Computed values

Cs$_{3}$Br$_{2}$Cl (space group Cmcm) was studied in r²SCAN, where its lowest q = 0 optical phonon frequency ν$_{opt}$ (minus sign if imaginary) equals 35.79 cm⁻¹, its mean high-frequency relative permittivity equals 2.421 and its zero-frequency electronic refractive index (directional average) equals 1.556.

Within r²SCAN, a (2 1 0) slab of inverse perovskite Sc$_{3}$InN is found to have a specific surface energy of 1.85 J m-2.

Within r²SCAN, LaCu$_{2}$Al$_{5}$ (space group Immm) is found to have an orbital-resolved DOS at E$_{F}$ for La 5d (eV⁻¹ per La atom) of 0.55, an orbital-resolved DOS at E$_{F}$ for La 4f (eV⁻¹ per La atom) of 0.12, an orbital-resolved DOS at E$_{F}$ for Cu 3d (eV⁻¹ per Cu atom) of 0.077 and an orbital-resolved DOS at E$_{F}$ for Al 3p (eV⁻¹ per Al atom) of 0.19.

Within G₀W₀@r2SCAN, D022 NbAl3 (space group I4/mmm) is found to have a G0W0 electron lifetime at 2 eV of 14.7 fs, a G0W0 electron inelastic scattering length at 2 eV of 5.8 nm, a G0W0 electron inelastic scattering length at 5 eV of 1.7 nm, a τ$_{h}$ at 2 eV (G₀W₀) of 11.2 fs and a hole IMFP at 2 eV (G0W0) of 5.3 nm.